Computed values

compound & space group & method & result \\
\hline
rhombohedral KNbO3 & R3m & DFT-PBEsol & volume of the unit cell (hexagonal axes) 192.7 Å³; number of atoms in the cell 15 \\
Ta2ZnCl6 & C2/m & r²SCAN+D3(BJ) & volume of the unit cell (18 atoms) 364.7 Å³ \\
wurtzite CdSe & - & BEEF-vdW & volume of the unit cell 122.4 Å³; number of formula units Z 2 \\
Zn2BC2 & I4/mmm & DFT-PBEsol & volume of the unit cell 103.9 Å³; number of formula units Z 2 \\
orthorhombic Fe$_2$PtPd & Pmmm, #47 & PET-OMat-S (machine-learned potential) & volume of the unit cell 52.40 Å³; number of atoms in the cell 4 \\
tetragonal Pb$_2$SnSe$_3$ & I4/mmm, #139 & DFT-r2SCAN & volume of the unit cell 345.5 Å³; number of atoms in the cell 12 \\
CoAg2Cu & R3m & EAM (force field) & volume of the unit cell (hexagonal axes, 12 atoms) 174.9 Å³ \\
tetragonal TiIr & - & MACE-MPA-0 (machine-learned potential) & volume of the unit cell (2 atoms) 29.82 Å³ \\
trigonal In$_4$Al$_2$AsBi$_5$ & P3m1, #156 & SCAN & volume of the unit cell (12 atoms) 411.7 Å³ \\
tetragonal SnSiSe & P4/nmm, #129 & PET-OMAD-S (machine-learned potential) & volume of the unit cell 130.2 Å³; number of formula units Z 2; volume per atom 21.71 Å³ \\
monoclinic Hf$_3$ZrNi$_4$Ga$_2$Sb$_2$ & C2, #5 & PET-OMat-S (machine-learned potential) & volume of the unit cell 431.7 Å³; number of formula units Z 2 \\
beta-Zn$_2$V$_2$O$_7$ & C2/m, #12 & DFT-r2SCAN & volume of the unit cell (Z = 2) 266.4 Å³ \\
D022 TiAl$_3$ & I4/mmm, #139 & DFT-r2SCAN & volume of the unit cell 125.2 Å³; number of formula units Z 2; volume per atom 15.65 Å³ \\
CdZnCl4 & P2/c & r²SCAN+rVV10 & volume of the unit cell 273.1 Å³; number of formula units Z 2 \\
Pd2ZnAl & Fm-3m & DFT-HSE06 & volume of the unit cell (Z = 4) 226.8 Å³; volume per atom 14.18 Å³ \\
hexagonal CsO & P6$_3$/mmc, #194 & revPBE+D3 & volume of the unit cell 210.0 Å³; number of atoms in the cell 8; volume per atom 26.25 Å³ \\